r²SCAN+rVV10 predicts that C4H18B2P2 (P21/c) has an effective mass of holes in the b direction of 2.6 m0, a hole effective mass at 13° from [10−1] of 7.8 m0 and a hole effective mass at 24° from [101] of 20 m0.